Calculated properties

HSE12s gives In2NbRh3 (P4/mmm) a conventional cell volume (Z = 1) of 95.57 Å³.
r2SCAN+D3(BJ) gives AlBi2O6Sc (R3) a unit cell volume (hexagonal axes) of 367.1 Å³ and a number of formula units Z of 3.
GGA-PBEsol gives AgGaSr2 (Fm-3m) a unit cell volume (Z = 4) of 451.5 Å³ and a volume per atom of 28.22 Å³.
MACE-MPA-0 (machine-learned potential) predicts that Se2SnZn (Pm) has a cell volume V (Z = 1) of 110.7 Å³.
SCAN predicts that AlHPRb (P63mc) has a conventional cell volume of 172.2 Å³, a number of formula units Z of 2 and a volume per atom of 21.53 Å³.
AM05 predicts that Ca2H2O2ClBr (P3m1) has a unit cell volume (Z = 1) of 132.2 Å³.
MACE-MPA-0 (machine-learned potential) predicts that Co4InMn2Zn (P4/mmm) has a cell volume V (8 atoms) of 102.1 Å³.
r²SCAN gives CoZnAl2 (P4/mmm) a unit cell volume of 51.96 Å³ and a number of atoms in the cell of 4.
HSE predicts that dibismuth triselenide (Bi2Se3) (P21/m) has a cell volume of 324.8 Å³ and a number of formula units Z of 2.
r2SCAN+U predicts that B4NbNi11O20 (Pmc21) has a unit cell volume (72 atoms) of 680.4 Å³.
PET-OMat-S (machine-learned potential) gives B2NbRe (Amm2) a volume of the conventional unit cell (Z = 2) of 86.35 Å³.
r2SCAN+rVV10 gives CaS4TlV (P21/m) a volume of the unit cell (14 atoms) of 347.5 Å³.
PET-MAD-S 1.6 (machine-learned potential) gives PbSiSn3 (R3m) a unit cell volume (hexagonal axes) of 998.3 Å³ and a number of formula units Z of 6.
optB86b-vdW gives Co2U (Fd-3m) a unit-cell volume of 323.5 Å³ and a number of formula units Z of 8.
GGA-PBEsol gives AsGa3PSb (P3m1) a cell volume V (Z = 1) of 142.1 Å³ and a volume per atom of 23.68 Å³.
SevenNet-0 (machine-learned potential) gives Ag3Ni (Pm-3m) a unit cell volume (Z = 1) of 64.81 Å³ and a volume per atom of 16.20 Å³.